DFT results

Crystal  Space group  Theory  Volume of the unit cell [Å³]  Number of atoms in the cell  Volume per atom [Å³]
Ni3Al4  C2/m  SevenNet-l3i5 (machine-learned potential)  196.9  14  14.07